- Ge5Si2C in Cmm2, No. 35: DFT-PBEsol unit cell volume 300.4 Å³, number of formula units Z 2
- zirconium beryllium phosphide Zr3BeP2 in Pnma, No. 62: r2SCAN+rVV10 unit cell volume 384.0 Å³, number of formula units Z 4
- intermetallic CsRbCdPb in Ama2, No. 40: DFT-r2SCAN unit cell volume (Z = 4) 729.7 Å³, volume per atom 45.61 Å³
- potassium calcium arsenide KCaAs in P4/nmm, No. 129: DFT-r2SCAN unit cell volume 200.5 Å³, number of atoms in the cell 6, volume per atom 33.42 Å³
- intermetallic Hf3RhCo2 in Cmmm, No. 65: MACE-MPA-0 (machine-learned potential) unit cell volume (Z = 2) 195.3 Å³
- BAsO3 in R3, No. 146: DFT-r2SCAN unit cell volume (hexagonal axes, 45 atoms) 1438 Å³, volume per atom 31.96 Å³
- barium zinc silicide BaZn2Si in R3m, No. 160: MACE-MPA-0 (machine-learned potential) unit cell volume (hexagonal axes, 12 atoms) 294.0 Å³
- lutetium magnesium hafnium arsenide Lu2MgHfAs4 in I4/mmm, No. 139: DFT-r2SCAN unit cell volume (Z = 2) 348.3 Å³, volume per atom 21.77 Å³
- A15 Mo3Ge: DFT-r2SCAN unit cell volume 120.6 Å³, number of atoms in the cell 8, volume per atom 15.08 Å³
- WC in Fm-3m: PET-MAD-S 1.6 (machine-learned potential) unit cell volume (Z = 4) 82.74 Å³
- SnInBr2Cl in Imm2, No. 44: r2SCAN+rVV10 unit cell volume (Z = 2) 291.3 Å³
- magnesium titanium nickel carbide Mg2Ti3NiC in Fd-3m, No. 227: DFT-PBE unit cell volume 1633 Å³, number of atoms in the cell 112
- nickel germanide Ni2Ge in Pmmn, No. 59: PET-OMat-S (machine-learned potential) unit cell volume 72.42 Å³, number of atoms in the cell 6, volume per atom 12.07 Å³
- alpha-Sn: PET-OMAD-S (machine-learned potential) unit cell volume (8 atoms) 278.4 Å³
- intermetallic NbPt2 in Immm, No. 71: CHGNet 0.3.0 (machine-learned potential) (remark: doubtful: it relaxed to a cell whose proportions differ from the given one's by over 8%) unit cell volume (Z = 2) 98.00 Å³, volume per atom 16.33 Å³
- indium scandium gallium oxide In2ScGaO6 in P-6m2, No. 187: DFT-r2SCAN unit cell volume (10 atoms) 121.6 Å³